r2SCAN with HSE06's shift run on a-As19Ge9Se18Te54 (remark: a learned potential made the glass) finished: refractive index at 1550 nm = 4.205